Simulation summary

TiAl (titanium aluminide) in Cmcm was studied in r²SCAN, where its energy above the lowest-energy combination of other phases equals 55 meV per atom and its DOS at the Fermi level equals 0.72 per eV per atom.

Within r2SCAN+rVV10, Pb2Au4SeS3 in C2 is found to have an energy above the lowest-energy combination of other phases of 29 meV per atom.

Within r²SCAN, Li1 Si8 in R3m is found to have an energy above the lowest-energy combination of other phases of 101 meV per atom, a cohesive energy of the solid of 4.27 eV atom⁻¹ and a DOS at the Fermi level of 0.24 per eV per atom.

As1 Na1 O6 Os1 in P312 was studied in r²SCAN, where its energy above the lowest-energy combination of other phases equals 56 meV per atom.

Within r2SCAN+rVV10, Br6 Hg1 Pb3 in P21/m is found to have an energy above the lowest-energy combination of other phases of 38 meV per atom.

Within r2SCAN+rVV10, Cl6 Hg1 Ni1 Rb2 in Fm-3m is found to have an energy above the lowest-energy combination of other phases of 40 meV per atom.

Within r2SCAN+rVV10, F6 Mg1 Pd1 in P-1 is found to have an energy above the lowest-energy combination of other phases of 49 meV per atom.

O2 Pr1 Rb1 in Cmcm was studied in r²SCAN, where its energy above the lowest-energy combination of other phases equals 178 meV per atom.

As1 Cl4 N3 S20 in P1 was studied in r2SCAN+D4, where its energy above the lowest-energy combination of other phases equals 136 meV per atom.

Co1 P1 Ru1 in Pnma was studied in r²SCAN, where its energy above the lowest-energy combination of other phases equals -22 meV per atom and its DOS at the Fermi level equals 0.51 per eV per atom.

Within r²SCAN, LiAsO2 (lithium metaarsenite) in Iba2 is found to have an energy above the lowest-energy combination of other phases of 23 meV per atom.

Ag1 As1 S2 in Pc was studied in PBE, where its energy above the lowest-energy combination of other phases equals 36 meV per atom.